Simulation summary

When InPdPtSc (F-43m) is calculated with r²SCAN+rVV10, the cell volume V is 275.7 Å³ and the number of atoms in the cell is 16.